Simulation summary

DFT (PBEsol) predicts that strontium yttrium oxide (SrY2O4) in No. 63 has a cell volume (28 atoms) of 408.0 Å³.
r2SCAN+rVV10 predicts that TiMoB in No. 63 has a cell volume (Z = 4) of 145.0 Å³.
r2SCAN meta-GGA gives scheelite zirconium germanate a cell volume of 251.5 Å³ and a number of formula units Z of 4.
HSE06 hybrid DFT gives Y2PdGa in No. 38 a cell volume of 186.0 Å³ and a number of formula units Z of 2.